PBE+U predicts that AlCr5Fe6O16 (space group Cm) has a cell volume V of 617.7 Å³ and a number of formula units Z of 2. r2SCAN gives Ga3Y4 (space group P4/mmm) a cell volume V (7 atoms) of 177.3 Å³. r2SCAN gives MoPN (space group P63mc) a cell volume V of 73.74 Å³, a number of atoms in the cell of 6 and a volume per atom of 12.29 Å³. r2SCAN predicts that HfNa4O4 (space group P-1) has a cell volume V (18 atoms) of 269.8 Å³ and a volume per atom of 14.99 Å³. PBEsol gives Hf2N4TiZr (space group P2/m) a cell volume V of 88.17 Å³, a number of formula units Z of 1 and a volume per atom of 11.02 Å³. r2SCAN predicts that Ge3Si4Sn (space group P-43m) has a cell volume V of 181.8 Å³, a number of formula units Z of 1 and a volume per atom of 22.72 Å³. HSE06 gives Al3Zr2 (space group P4/m) a cell volume V of 185.3 Å³ and a number of formula units Z of 2. r2SCAN predicts that AuIrLi2Zn2 (space group P-3m1) has a cell volume V of 83.94 Å³ and a number of formula units Z of 1. PET-OMat-S (machine-learned potential) gives CaCuP (space group P63/mmc) a cell volume V of 111.0 Å³ and a number of atoms in the cell of 6. r2SCAN+D3(BJ) predicts that Cl2NbSe2 (space group P-1) has a cell volume V of 237.5 Å³ and a number of formula units Z of 2. HSE06 predicts that Ag4AlGaPd4 (space group Cmmm) has a cell volume V of 314.9 Å³ and a number of atoms in the cell of 20. rMS-RPBEl gives C2Cr2NNb (space group Amm2) a cell volume V (Z = 2) of 110.4 Å³.